Computed values

Zr2ON2 (C2/m) by DFT (r2SCAN) -> net moment 0.00 μB/formula unit
NiAu (P4/nmm) by optPBE-vdW (remark: doubtful: the k-mesh, or the interpolation on it, may be too coarse) -> total spin moment 0.42 μB per formula unit
Pr4Rh7Sb6 (No. 229) by DFT (r2SCAN) (remark: 4f moments left out) -> net magnetic moment per formula unit 0.00 μB
HgIn4As4Se (R3m) by hybrid DFT (HSE06) -> total spin moment per formula unit 0.00 μB
Rb2NaAlCl6 (No. 225) by DFT (PBEsol) -> total magnetic moment 0.00 μB per formula unit
YPd2Ga (No. 62) by DFT (r2SCAN) -> magnetic moment per formula unit 0.00 μB
β-SnSe (No. 63) by r²SCAN+rVV10 -> total magnetic moment 0.00 μB/formula unit
RuCu2Ag (No. 216) by TM (remark: another spin order may be lower) -> magnetic moment per formula unit 1.52 μB
Ag2MgSe2 (No. 164) by DFT (r2SCAN) -> total spin moment per formula unit 0.00 μB
Ag2CuAsO4 (No. 1) by DFT (r2SCAN) -> net moment per formula unit 0.00 μB
Cu4MnSe4 (I-42m) by HSEsol (remark: the magnetic order is undecided) -> total spin moment 3.03 μB per formula unit
La2HfN2Se2 (No. 139) by r²SCAN+rVV10 -> magnetic moment 0.00 μB/formula unit
Ca2Mo3O8 (No. 2) by r²SCAN+U+rVV10 -> total spin moment 2.00 μB per formula unit
VOF3 (Imm2) by r²SCAN+rVV10 -> magnetic moment per formula unit 0.00 μB
La3InO6 (No. 148) by HSEsol -> magnetic moment 0.00 μB/formula unit
ZnFeO2 (No. 123) by PW91 (remark: another spin order may be lower) -> net moment 4.03 μB per formula unit